Calculated properties

| compound | space group | case | method | remark | energy of defect formation with the Fermi level at the gap centre [eV] |
|---|---|---|---|---|---|
| wollastonite (CaSiO3) | P-1 | Li on Ca's site, site 2i at 0.03 0.25 0.01, in the growth that favours it most | r2SCAN with HSE06 band edges | further charges may be stable | 0.39 |